At the r2SCAN+U level, Ag2NiF4 (Pbam) shows a highest lattice vibrational frequency of 452 cm⁻¹, a maximum ωLO(Γ) of 452 cm⁻¹, a mean phonon frequency of 212 cm⁻¹, a first-moment Debye temperature of 407 K, a largest gap in the phonon spectrum of 0 cm⁻¹ and a zero-point energy correction of 39.5 meV per atom.

According to r2SCAN+rVV10, BiCdSe2Br (Pnma, No. 62) has a highest lattice vibrational frequency of 209 cm⁻¹, a maximum ωLO(Γ) of 209 cm⁻¹, a mean phonon frequency of 107 cm⁻¹, a first-moment Debye temperature of 205 K, a largest gap in the phonon spectrum of 0 cm⁻¹ and a zero-point energy correction of 19.8 meV per atom.

At the r²SCAN level, ZrTiN2 (R-3m, No. 166) shows a highest lattice vibrational frequency of 557 cm⁻¹, a mean phonon frequency of 355 cm⁻¹, a first-moment Debye temperature of 680 K, a largest gap in the phonon spectrum of 180 cm⁻¹, a zero-point energy correction of 65.9 meV per atom and a mass-specific isochoric heat capacity at 298 K of 0.460 J/(g K).

According to r2SCAN+U, NiU3O10 (P-1, No. 2) has a highest lattice vibrational frequency of 901 cm⁻¹, a maximum ωLO(Γ) of 901 cm⁻¹, a mean phonon frequency of 323 cm⁻¹, a first-moment Debye temperature of 619 K, a largest gap in the phonon spectrum of 0 cm⁻¹ and a zero-point energy correction of 60.0 meV per atom.